Simulation summary

With r2SCAN, harmonic, we obtain for cubic rhenium(VI) oxide (ReO3) (Pm-3m) a ratio of the lowest phonon gap's upper edge to its lower (1 if there is no gap) by r2SCAN of 1.25, a zero-point energy by r2SCAN of 77.7 meV per atom, a vibrational entropy at 298 K by r2SCAN of 65.6 J/(mol K) and a harmonic heat capacity at 298 K by r2SCAN of 70.8 J/(mol K). Experiment gives it a standard entropy of 69.25 J/(mol K) (298 K) and a heat capacity of 74.4 J/(mol K) (298 K).
Calculations on WTeO6 (P21/c) (element: Te) with r2SCAN, harmonic yield a ratio of the lowest phonon gap's upper edge to its lower (1 if there is no gap) by r2SCAN of 1.21, a zero-point energy by r2SCAN of 76.0 meV per atom, a vibrational entropy at 298 K by r2SCAN of 136.0 J/(mol K), a mean frequency of Te's vibrations by r2SCAN of 263 cm⁻¹, a mean force constant of Te by r2SCAN of 696 N/m and a root-mean-square displacement of Te along one axis at 0 K by r2SCAN of 0.0269 Å.